Computed values

formula & space group & method & remark & result \\
\hline
anatase-type SnO2 & I41/amd & DFT (r2SCAN) & - & unit cell volume 163.2 Å³; number of atoms in the cell 12 \\
LuAg$_{3}$Br$_{6}$ & R-3, No. 148 & r²SCAN+rVV10 & - & unit cell volume (hexagonal axes) 820.5 Å³; number of formula units Z 3 \\
HfZn & Pm-3m, No. 221 & DFT-PBEsol & - & volume of the unit cell (2 atoms) 34.48 Å³ \\
ZrFeRhSi$_{2}$ & I-4m2, No. 119 & DFT (r2SCAN) & - & unit cell volume 147.3 Å³; number of formula units Z 2 \\
CuBr$_{3}$ & C2/m, No. 12 & DFT (LDA) & - & volume of the conventional unit cell (Z = 4) 372.3 Å³ \\
Mg$_{4}$InSb & R-3m, No. 166 & PET-OMAD-S (machine-learned potential) & - & cell volume (hexagonal axes) 464.0 Å³; number of formula units Z 3 \\
Li$_{2}$Ca$_{2}$(CO$_{3}$)$_{3}$ & Cm, No. 8 & DFT-PBE & - & unit cell volume 380.5 Å³; number of formula units Z 2; volume per atom 11.89 Å³ \\
Zr$_{8}$N$_{7}$ & Fm-3m, No. 225 & DFT (r2SCAN) & - & volume of the unit cell 772.8 Å³; number of formula units Z 4 \\
BiVO$_{4}$ & Cmmm, No. 65 & PET-OMAD-S (machine-learned potential) & - & cell volume V 152.2 Å³; number of atoms in the cell 12 \\
TiPtCoAl & F-43m, No. 216 & DFT (r2SCAN) & not the ground state & unit-cell volume (16 atoms) 223.3 Å³; volume per atom 13.96 Å³ \\
Cd$_{4}$Si$_{3}$GeN$_{8}$ & P1, No. 1 & SevenNet-0+D3(BJ) (machine-learned potential) & - & cell volume V 196.1 Å³; number of atoms in the cell 16; volume per atom 12.26 Å³ \\
ordered Mg$_{0.8}$Zn$_{0.2}$O & C2/m, No. 12 & DFT (r2SCAN) & - & cell volume V (20 atoms) 187.6 Å³ \\
Pt$_{5}$NiGe$_{3}$ & Amm2, No. 38 & r²SCAN+rVV10 & - & volume of the unit cell 265.4 Å³; number of formula units Z 2 \\
Zr$_{3}$Ti$_{3}$Sn$_{2}$Pb & P-62m, No. 189 & PET-OMat-S (machine-learned potential) & - & cell volume 192.2 Å³; number of atoms in the cell 9 \\
NdRh2P2 & P4/nmm & PET-OMat-S (machine-learned potential) & - & volume of the unit cell (10 atoms) 166.6 Å³; volume per atom 16.66 Å³ \\
Mg$_{2}$Y$_{2}$AgAu$_{3}$ & I4mm, No. 107 & TM & - & unit-cell volume (Z = 2) 322.4 Å³ \\